[r²SCAN+rVV10] ScHfIr2 in P4/mmm, Ag substituting for Ir, 1 in 16: near-Fermi-level density of states (DOS, window half-width ≈ 0.4 eV) = 0.539 states/eV per atom
[r²SCAN] AgAuCu4 in No. 12: near-Fermi-level density of states (DOS, window half-width ≈ 0.4 eV) = 0.268 states/eV per atom